formula, space group, theory, result
Zr3B2 (zirconium boride), "P4/mbm, No. 127", MACE-MPA-0 (machine-learned potential), cell volume (Z = 2) 151.6 Å³
intermetallic Fe5Sn, "P4/mmm, No. 123", HSE06, cell volume 85.43 Å³; number of atoms in the cell 6
Pb2MgSnSe4 (lead magnesium tin selenide), "P2/m, No. 10", SG4, cell volume 205.4 Å³; number of formula units Z 1
intermetallic TiCoNi2, "P4/mmm, No. 123", mBEEF, cell volume (4 atoms) 45.15 Å³; volume per atom 11.29 Å³
nickel indium sulfide thiospinel, -, PET-OMat-S (machine-learned potential), cell volume (Z = 8) 1172 Å³
Pb2PuO4 (lead plutonium oxide), "P4/nmm, No. 129", r²SCAN+rVV10, cell volume (14 atoms) 236.2 Å³
AlClBrI, "P21/m, No. 11", rVV10, cell volume (8 atoms) 275.9 Å³
CoCu3Al6, P3m1, SevenNet-0 (machine-learned potential), cell volume (10 atoms) 145.3 Å³
LiNi5CoO8 (lithium nickel cobalt oxide), "P-1, No. 2", r²SCAN, cell volume 138.5 Å³; number of atoms in the cell 15
Pd (palladium), "Fm-3m, No. 225", LDA, cell volume 56.60 Å³; number of atoms in the cell 4
intermetallic Fe4NiPt3, "I4/mmm, No. 139", MACE-MPA-0 (machine-learned potential), cell volume 216.2 Å³; number of formula units Z 2
Na2BiInS4 (sodium bismuth indium sulfide), "P2/m, No. 10", HSE12s, cell volume (8 atoms) 179.3 Å³
intermetallic La3Zn2Ga, "Cmmm, No. 65", r²SCAN, cell volume 319.8 Å³; number of formula units Z 2
Pa3K4Si4O17, "C2/m, No. 12", r²SCAN, cell volume 976.1 Å³; number of formula units Z 2
intermetallic IrNi6Cu3Ag2, "Immm, No. 71", PBEsol, cell volume (Z = 2) 288.1 Å³
intermetallic Mg2Pd8In, "C2/m, No. 12", r²SCAN, cell volume 342.3 Å³; number of atoms in the cell 22